Calculated properties

r2SCAN+rVV10 gives zinc citrate dihydrate (P-1) an elastic stiffness constant C11 of 23.5 GPa, an elastic stiffness constant C12 of 14.1 GPa, an elastic stiffness constant C13 of 22.2 GPa, an elastic stiffness constant C22 of 25.9 GPa, an elastic stiffness constant C23 of 10.0 GPa and an elastic stiffness constant C33 of 102 GPa.
r²SCAN predicts that RhSbTe (P2_13) has a vib. free energy (50 K) of 29 meV/atom, a vib. free energy (100 K) of 25 meV/atom, a vib. free energy (200 K) of 6 meV/atom, a vib. free energy (298 K) of -24 meV/atom, a vib. free energy (600 K) of -160 meV/atom and a vib. free energy (1000 K) of -400 meV/atom.
HISS predicts that an arsenic-on-antimony substitution in LaSn2Sb (P4/mmm) (1 in 8) has a N(E) within ~0.4 eV of E_F of 0.467 states/eV per atom.
HSE06 predicts that a statistically disordered mixed crystal of Ba3Mn1.5V0.5O8 (R-3m) has a calculated energy gap of 3.52 eV.
r2SCAN+U gives perovskite YTiO3 (Pnma) (at 300 K) a cubic force at classical thermal amplitudes (% of harmonic) of 14, a percentage of the inverse lifetime of heat-carrying phonons due to four-phonon collisions of 6 and a wave-like tunneling share of κ_L in percent of 9.
PBEsol gives Mo2Al3 (I4/mmm) (at 4.5 GPa) an average volume per atom of 14.7 Å³ per atom.
r²SCAN predicts that Pd3CuZn2 (Cmmm) has an absorption cross section per particle volume (C_abs/V) for a small sphere immersed in water, 400 to 700 nm of 21 μm²/μm³ and an absorption cross section per particle volume (C_abs/V) for a small sphere immersed in water, 700 to 1350 nm of 5.4 μm²/μm³.
r2SCAN+U predicts that KCuGaF6 (Pnma) has a ΔE_f of -2.66 eV per atom.
r²SCAN predicts that V2CP MAX phase (P6_3/mmc) has an rms displacement of V along c at 298 K of 0.051 Å, a square root of the mean-square displacement (MSD) of V along an axis normal to c at 298 K of 0.055 Å, an rms displacement of C along c at 298 K of 0.062 Å, a square root of the mean-square displacement (MSD) of C along an axis normal to c at 298 K of 0.058 Å, an rms displacement of P along c at 298 K of 0.052 Å and a square root of the mean-square displacement (MSD) of P along an axis normal to c at 298 K of 0.058 Å.
r²SCAN gives CaPdZn (C2/m) an EFG tensor eigenvalue V_zz for Ca of 0.54 ×10²¹ V/m², a quadrupole asymmetry parameter for calcium of 0.97, a Ca NQCC (absolute value) of 0.534 MHz, a highest-frequency Ca NQR line of 0.103 MHz, an EFG tensor eigenvalue V_zz for Pd of -6.16 ×10²¹ V/m² and a quadrupole asymmetry parameter for palladium of 0.79.
rVV10 predicts that Sb2SSeI2 (Pm) has an average volume per atom of 34.2 Å³ per atom.
r²SCAN gives Y3PtGe2 (Pnma) a ΔE_f of -1.09 eV per atom.
PBEsol predicts that In5GaP4As2 (Cm) has an average volume per atom of 25.4 Å³ per atom.
r2SCAN+rVV10 gives orthorhombic technetium hexafluoride a magnetic moment at the Tc site of 0.52 μ_B.
r²SCAN predicts that KAgP2O6 (P2_1/c) (at 300 K) has a phononic part of the thermal conductivity for heat flow along the crystallographic a axis of 0.64 W/(m·K), a b-direction phonon thermal conductivity k_ph of 0.68 W/(m·K) and a lattice thermal conductivity κ_l in the c direction of 1.1 W/(m·K).
PBEsol gives CdZn2S3 (P3m1) a calculated density of 4.467 g cm⁻³, a mean nearest-neighbor separation of 2.361 Å, a unit-cell parameter a of 3.886 Å, a lattice parameter c of 19.29 Å and a mean S-site bond distance (CN = 4) of 2.394 Å.